Simulation summary

Al5 Co6 Cr1 [Cmmm] by r2SCAN => total magnetization 0.00 μB per formula unit
As1 In3 Se4 Zn1 [R3m] by r²SCAN+rVV10 => total magnetization 0.00 μB per formula unit
Ba2Mn3ZnAs4 [C222] by r2SCAN => total magnetization 5.0 μB per formula unit
half-Heusler MgNiBi [F-43m] by r²SCAN+rVV10 => total magnetization 0.00 μB per formula unit
Br1 Se1 Ta1 [C2/m] by r2SCAN => total magnetization 0.00 μB per formula unit
Al2 Bi1 Sb1 [R3m] by r²SCAN+rVV10 => total magnetization 0.00 μB per formula unit
S4 Sn1 V1 [P-3m1] by r2SCAN (remark: another spin order may be lower) => total magnetization 1.00 μB per formula unit
S2 Sm1 Tl1 [R-3m] by r²SCAN+rVV10 (remark: 4f moments left out) => total magnetization 0.00 μB per formula unit
manganese bismuth telluride [R-3m] by rev-vdW-DF2 (remark: in its own antiferromagnetic order) => total magnetization 0.00 μB per formula unit
trizinc diarsenide [P-3m1] by r²SCAN+rVV10 => total magnetization 0.00 μB per formula unit
In1 Ni6 Y12 [Im-3] by r2SCAN => total magnetization 1.92 μB per formula unit
Cu1 Ge1 Sc1 [P4/nmm] by r2SCAN => total magnetization 0.00 μB per formula unit
Mg4CdS5 [R-3m] by HSEsol => total magnetization 0.00 μB per formula unit
BiIr2O7 [Imm2] by r²SCAN+rVV10 (remark: the magnetic order is undecided) => total magnetization 0.53 μB per formula unit
Al1 Mn1 Ni2 [P4/mmm] by r2SCAN => total magnetization 4.52 μB per formula unit
CoPd [P-6m2] by AM05 => total magnetization 2.23 μB per formula unit